crystal; symmetry; case; theory; remark; result
C₁₈H₃₂Cl₂CoN₁₂O₄; P1̄; -; r2SCAN+rVV10; -; "elastic stiffness C44 7.8 GPa; elastic stiffness C55 7.9 GPa; elastic stiffness C66 5.4 GPa; elastic stiffness C14 -0.7 GPa; elastic stiffness C15 1.4 GPa; elastic stiffness C16 -2.0 GPa"
Ag₃AuS₂; R32; -; DFT (PBEsol); -; computed E_g (direct) 1.459 eV
wolframite-type MgWO₄; -; substitutional chlorine on the oxygen site (ClO), site 4g at 0.28 0.39 0.06; r2SCAN with HSE06 band edges; further charges may be stable; "no-phonon line energy for hole trapping by the defect in charge state 0 3.74 eV; lattice reorganization energy λ (h⁺ capture, initial q = 0) 0.83 eV; mean phonon energy of the q → q + 1 hole-capture transition with q = 0 84 meV; lower bound on the Huang–Rhys factor S for hole capture in charge state 0 9.9; classical hole capture barrier from the configuration coordinate diagram (initial charge 0) 2.55 eV; E_em (radiative h⁺ capture, initial charge 0) 2.91 eV"
Sc2TaRu3; Cmmm; -; r2SCAN meta-GGA; -; "elastic stiffness C11 309 GPa; elastic stiffness C12 148 GPa; elastic stiffness C13 99.5 GPa; elastic stiffness C22 309 GPa; elastic stiffness C23 108 GPa; elastic stiffness C33 379 GPa"